Simulation summary

crystal & symmetry & system & functional & remark & result & experiment \\
\hline
NaPrTe2 & Fd-3m, no. 227 & Mg_Pr, optimal growth conditions for forming the defect & r²SCAN+rVV10 with HSE06 band edges & further charges may be stable & defect formation energy at the valence band maximum (q = +1) 1.03 eV; defect formation energy at the valence band maximum (q = 0) 1.03 eV; defect formation energy at the valence band maximum (q = -1) 1.25 eV & - \\
C13H15N3S & Cc, no. 9 & - & r²SCAN+rVV10 & - & E above hull 220 meV per atom; cohesive energy per atom 4.77 eV per atom; theoretical density 1.39 g/cm³ & - \\
amorphous 72.6SnO2–20.4In2O3–7Ga2O3 (mol%) & - & - & r²SCAN with HSE06's shift & a learned potential made the glass & index of refraction at 633 nm 2.085 & - \\
stannite Cu2CdSnS4 & I-42m & Al on Sn's site, in the growth that favours it most & r²SCAN with HSE06 band edges & - & defect formation energy at the valence band maximum (q = 0) 0.88 eV; defect formation energy at the valence band maximum (q = -1) 0.94 eV & - \\
β-gallium monosulfide & - & - & r²SCANh & - & a 3.589 Å; lattice parameter c 16.121 Å & a = 3.587 Å (GaS type) \\
Zr2N (310) & P42/mnm, no. 136 & - & PBEsol & - & surface energy per unit area 2.3 J/m² & - \\
Ba4RhO6 (10-11) & R-3c, no. 167 & a half-occupied layer of Ba termination above O, from the bulk band edges & r2SCAN & The ionisation energy lies outside the usual range, so it may be wrong & surface electron affinity (EA) 1.5 eV & - \\
Y4Zr3O12 & P-1, no. 2 & Al_Zr, lattice site 1a (0 0 0), growth environment most favourable for its incorporation & r²SCAN with HSE06 band edges & further charges may be stable & midgap formation energy 0.72 eV & - \\
Rb2W3O9(TeO3) & P31c, no. 159 & - & r2SCAN & - & root-mean-square displacement of Rb along one axis at 298 K 0.179 Å; root-mean-square displacement of W along one axis at 298 K 0.082 Å; root-mean-square displacement of Te along one axis at 298 K 0.090 Å; root-mean-square displacement of O along one axis at 298 K 0.111 Å & - \\
C14H10O6S & P21/m, no. 11 & - & r²SCAN+rVV10 & - & H–O nearest-neighbor distance 1.01 Å; C–H nearest-neighbor distance 1.08 Å; C–O nearest-neighbor distance 1.23 Å; d_NN(C–C) 1.39 Å; O–S nearest-neighbor distance 1.44 Å & - \\
PtZn3 (101) & Pmmn, no. 59 & - & r2SCAN & - & work function 4.1 eV & - \\
TiW & I4/mmm, no. 139 & - & r2SCAN & - & density of states within about 0.2 eV of the Fermi energy 1.353 states/eV per atom & - \\